Computed values

Calculations on CoIr5Ni3 (P31m) with DFT-r2SCAN yield a cell volume per atom of 12.9 A^3/atom.

With r2SCAN+rVV10, we obtain for Ba2CrTe3 (Pnma, no. 62) a cell volume per atom of 36.0 A^3/atom.

Calculations on PdV3O9 (C2/c, no. 15) with DFT-r2SCAN yield a cell volume per atom of 15.4 A^3/atom.

With r2SCAN+rVV10, we obtain for CaGeSe2 (R-3m, no. 166) a cell volume per atom of 24.2 A^3/atom.